Calculated properties

Task: estimate the r2SCAN+U result for the (11-1) surface of NaFeZr2F11 [C2/m] (ending in FeF2 over F and, on the other side, ending in F over F and Zr).
Answer: average surface energy 0.58 J m-2, filled surface-state position with respect to the VB maximum 0.14 eV and tensile surface stress averaged over both faces and all in-plane directions 0.3 N/m

Q: What does r2SCAN+rVV10 give for Cr4Sb2P3 [Pmn21]?
A: The highest magnetic moment on any atom is 3.18 Bohr magnetons, the saturation magnetization is 0.23 T, the Fermi-level spin polarization magnitude is 13 % and the ferromagnetic stabilization energy relative to the lowest competing magnetic order is -54 meV per magnetic atom.

Q: What does r²SCAN give for orthorhombic CaNiIn [Pnma]?
A: The unscreened intraband plasma energy is 3.55 eV, the unscreened plasma energy (minimum over polarisation directions) is 3.38 eV, the lowest plasmon energy is 11.58 eV, the Q_LSP (−ε′/ε″) at 633 nm is 0.19, the αs (opaque sample) is 40 % and the daylight transmittance of a 10 nm film is 33 %.

Q: What does r²SCAN give for rhombohedral ZnIn2SnF6 [R-3]?
A: The total intensity of the IR-active modes is 4163 km/mol and the maximum polar-mode LO frequency ωLO is 367 cm^-1.

Task: estimate the r2SCAN+rVV10 result for orthorhombic BaSrZnTe3 [Pnma].
Answer: average volume of barium atoms by Bader partitioning 28.5 Å3, average volume of strontium atoms by Bader partitioning 21.0 Å3, average volume of zinc atoms by Bader partitioning 16.4 Å3 and average volume of tellurium atoms by Bader partitioning 46.6 Å3

Task: estimate the r²SCAN result for tetragonal MgIrAgIn [P42/mmc].
Answer: calculated density 10.74 g/cc and mean nearest-neighbour distance 2.806 angstrom

Task: estimate the r²SCAN result for orthorhombic CaMg2MoN4 [Pmn21].
Answer: compression modulus 115 GPa

Task: estimate the PBEsol result for tetragonal Hf2ZrRh [P4/mmm].
Answer: volume per atom 19 Å^3/atom